Calculated properties

We ran GW (G0W0@r²SCAN) on CdBeTe2 (I-42d) (start: r²SCAN) and found that its computed energy band gap is 3.0 eV.
When zirconium niobium gallium carbide (ZrNbGaC) (P6̄m2) (P6̄m2 chemical order, 0% hetero-pairs) is calculated with PBEsol, the computed energy band gap is 0.0 eV.
When AgNi₅ intermetallic (Pmmm) is calculated with WC, the computed energy band gap is 0.0 eV.
We ran r²SCAN+rVV10 on CsNiPS₄ (I4/mcm) and found that its computed energy band gap is 1.2 eV.
When Ta₂Si (ditantalum silicide) (I4/mcm) (+2.4% axial strain along [110] at fixed cross-section) is calculated with HSE06, the computed energy band gap is 0.0 eV. Experiment gives unstrained Ta2Si (I4/mcm) a band gap of 0 eV (metallic, no gap).
We ran r²SCAN+rVV10 on sodium tin chloride (NaSn₂Cl₅) (Pnnm) and found that its computed energy band gap is 3.2 eV.
We ran HSE06 on SrAgNiF6 (P21/c) and found that its computed energy band gap is 1.8 eV.
When RaGdSi₄N₇ (P6₃mc) is calculated with HSE06, the computed energy band gap is 4.0 eV.